Computed values

Within HISS+SOC, UCd$_{2}$O$_{5}$ (C2/c) (+1% equibiaxial strain in (001)) is found to have a computed energy band gap of 4.50 eV.
Within HSE06, Ba2ZnTe2F2 (P-4m2) is found to have a computed energy band gap of 2.39 eV.